1. Mg2Hf2Pt3 (R-3m): r2SCAN meta-GGA max. NQR freq. (Hf) 416 MHz